Crystal	Symmetry	Case	Theory	Remark	Result
Ag2Br6CaPb	No. 146	with the lattice vectors of Na2CaPbBr6	PBEsol	-	wavenumber of the lowest-lying optical phonon at the Brillouin zone centre (negative if imaginary) 22.94 cm⁻¹
O6Si2SnZn	No. 15	recoil-free γ-ray resonance absorption by tin-119	r2SCAN	-	Sn Mössbauer isomer shift with respect to CaSnO3 or SnO2 3.21 mm/s; Sn quadrupole splitting 1.92 mm/s; Sn-site Vzz -22.3 ×10²¹ V/m²; electric field gradient asymmetry η at the tin nucleus 0.46
PtW/amorphous Al2O3	-	-	r²SCAN with HSE06 band edges	a learned potential made the glass; doubtful	φBp 3.676 eV
triclinic CaO5Si2	-	F dopant on an O site, 2i site at (0.07, 0.2, 0.39), under the growth conditions most favorable for the defect	r²SCAN with HSE06 band edges	-	defect formation energy E^f for a mid-gap Fermi level 0.41 eV